formula; symmetry; theory; result
Cu2WTe4; I-42m; r2SCAN; volume of the conventional unit cell (14 atoms) 410.2 Å³
Pt2TiHg; Fm-3m, cubic; r2SCAN; "conventional cell volume 265.3 Å³; number of formula units Z 4"